Compound  Space group  Method  Result
ScGaS3  P3m1  r2SCAN+rVV10  unit cell volume (Z = 1) 106.8 Å³; volume per atom 21.36 Å³
Mg4Rh7As6  Im-3m  r2SCAN  cell volume (Z = 2) 528.4 Å³
double perovskite MgLa2GeO6  -  HSE12+SOC  unit-cell volume (hexagonal axes, Z = 3) 347.9 Å³
SnSiP2  P3m1  r2SCAN  volume of the unit cell 107.2 Å³; number of formula units Z 1